- hexagonal W2RuC (P63/mmc): r2SCAN mass density 15.66 g/cm3, E_hull (compound itself excluded from the hull) 233 meV per atom, cohesive energy (E_coh) 7.33 eV atom⁻¹, total DOS at the Fermi energy 0.57 per eV per atom
- cubic PtGeTe (P213): r2SCAN+rVV10 mass density 10.64 g/cm3, E_hull (compound itself excluded from the hull) 24 meV per atom, cohesive energy (E_coh) 4.71 eV atom⁻¹
- tetragonal copper nitroprusside (CuFe(NO)(CN)5): r2SCAN mass density 1.69 g/cm3
- Mn4H7 (P63/mmc): r2SCAN+rVV10 mass density 4.31 g/cm3, E_hull (compound itself excluded from the hull) -11 meV per atom, cohesive energy (E_coh) 2.83 eV atom⁻¹
- LaMgSi2 (I41/amd): r2SCAN mass density 4.21 g/cm3, E_hull (compound itself excluded from the hull) -32 meV per atom, cohesive energy (E_coh) 4.37 eV atom⁻¹, total DOS at the Fermi energy 0.22 per eV per atom
- orthorhombic LaIr2InN (Cmcm): r2SCAN mass density 11.67 g/cm3, E_hull (compound itself excluded from the hull) 199 meV per atom, cohesive energy (E_coh) 5.58 eV atom⁻¹, total DOS at the Fermi energy 0.37 per eV per atom
- CrSiO3 (Fmmm): r2SCAN+U mass density 3.34 g/cm3, E_hull (compound itself excluded from the hull) 90 meV per atom
- VRu2 (Pnma): r2SCAN mass density 10.42 g/cm3, E_hull (compound itself excluded from the hull) 34 meV per atom, cohesive energy (E_coh) 5.98 eV atom⁻¹, total DOS at the Fermi energy 0.67 per eV per atom
- tetragonal Ba3Y2O6 (I4/mmm): r2SCAN mass density 5.54 g/cm3, E_hull (compound itself excluded from the hull) 48 meV per atom, cohesive energy (E_coh) 6.09 eV atom⁻¹
- tetragonal VMoO5 (P4/n): r2SCAN+U mass density 4.01 g/cm3
- tetragonal LiPrTiO4 (P4/nmm): r2SCAN mass density 5.10 g/cm3, E_hull (compound itself excluded from the hull) 11 meV per atom
- trigonal TaWSe4 (P3m1): r2SCAN+D4 mass density 8.69 g/cm3, E_hull (compound itself excluded from the hull) 40 meV per atom, total DOS at the Fermi energy 0.26 per eV per atom [lab value: W0.50Ta0.50Se2 (alloy, CdCl2 type, R-3m): density = 8.999 g/cm³ (powder, X-ray density)]
- Lu4O5 (C2): r2SCAN mass density 9.27 g/cm3, E_hull (compound itself excluded from the hull) 62 meV per atom, cohesive energy (E_coh) 7.01 eV atom⁻¹
- Ba2Cu2Se3 (P21/m): r2SCAN mass density 5.73 g/cm3, E_hull (compound itself excluded from the hull) 39 meV per atom, cohesive energy (E_coh) 4.17 eV atom⁻¹
- non-crystalline Al15.1Si14.3Hf6.5O64.2: r2SCAN+rVV10 (remark: a learned potential made the glass) ρ 3.954 g/cm3, Young's modulus 107.518 GPa, cation coordination number (mean) 4.572, bond length (mean) 1.816 Å, per-atom formation energy -3.177 eV atom⁻¹
- Ta3B (Cmcm): r2SCAN mass density 15.65 g/cm3, E_hull (compound itself excluded from the hull) 27 meV per atom, cohesive energy (E_coh) 7.96 eV atom⁻¹, total DOS at the Fermi energy 0.67 per eV per atom
- Sr2CuNiN2 (P21/m): r2SCAN mass density 5.13 g/cm3, E_hull (compound itself excluded from the hull) 4 meV per atom, cohesive energy (E_coh) 4.22 eV atom⁻¹
- Rb2CuAuI4Br2 (Fmmm): HSE06 mass density 4.651 g/cm3, mean distance to the closest neighbouring atom 2.820 Å, a-axis length 11.14 Å, b-axis length 11.61 Å, c lattice constant 12.13 Å, mean shortest distance from I to any other atom 2.558 Å
- rhombohedral Hf3CrCo8 (R3m): r2SCAN mass density 11 g/cm3
- NaVO3 (Cmcm): r2SCAN+U+rVV10 mass density 2.81 g/cm3, E_hull (compound itself excluded from the hull) 15 meV per atom [lab value: NaVO3 (β, metamunirite, Pnma): density = 2.92 g/cm³ (calculated from unit cell, X-ray)]
- orthorhombic ordered Cs0.75Li0.25Pb (Cmcm): r2SCAN mass density 5.94 g/cm3, E_hull (compound itself excluded from the hull) -19 meV per atom, cohesive energy (E_coh) 2.27 eV atom⁻¹
- orthorhombic Ag2AsSe3 (Imm2): r2SCAN mass density 5.66 g/cm3, E_hull (compound itself excluded from the hull) 38 meV per atom, cohesive energy (E_coh) 2.80 eV atom⁻¹, total DOS at the Fermi energy 0.47 per eV per atom
- trigonal ordered AlTe0.5Se0.5 (P3m1): HSE06+D3 mass density 3.812 g/cm3, mean distance to the closest neighbouring atom 2.542 Å, a-axis length 3.905 Å, c lattice constant 34.37 Å, average Al-site bond length (4 nearest neighbors) 2.558 Å
- Lu6PtBi2 (P-62m): r2SCAN mass density 11.66 g/cm3, E_hull (compound itself excluded from the hull) 20 meV per atom, cohesive energy (E_coh) 4.78 eV atom⁻¹, total DOS at the Fermi energy 0.58 per eV per atom
- rhombohedral LaGaSe2 (R-3m): r2SCAN+rVV10 mass density 5.23 g/cm3, E_hull (compound itself excluded from the hull) 210 meV per atom, cohesive energy (E_coh) 4.60 eV atom⁻¹
- triclinic V13Fe2 (P-1): r2SCAN mass density 6.68 g/cm3
- rhombohedral MgHg3S2Te2 (R3m): r2SCAN mass density 6.507 g/cm3, mean distance to the closest neighbouring atom 2.644 Å, a-axis length 4.401 Å, c lattice constant 43.14 Å, average Mg-site bond length (4 nearest neighbors) 2.753 Å
- rhombohedral LaScN2 (R-3m): r2SCAN mass density 5.95 g/cm3, E_hull (compound itself excluded from the hull) 197 meV per atom, cohesive energy (E_coh) 6.04 eV atom⁻¹
- HfTi3Nb2Mo2 (R3m): r2SCAN mass density 8.39 g/cm3, cohesive energy (E_coh) 5.60 eV atom⁻¹, total DOS at the Fermi energy 1.175 per eV per atom
- amorphous Zr70Ti30 oxide: r2SCAN+rVV10 (remark: a learned potential made the glass) ρ 5.09 g/cm3
- orthorhombic V2O3 (Pbcn): r2SCAN+U mass density 5.06 g/cm3, E_hull (compound itself excluded from the hull) 45 meV per atom [lab value: V2O3 (R-3c): density = 4.87 g/cm³ (293 K)]
- orthorhombic Ti5SnN2 (Cmmm): r2SCAN mass density 5.76 g/cm3, cohesive energy (E_coh) 5.70 eV atom⁻¹, total DOS at the Fermi energy 0.581 per eV per atom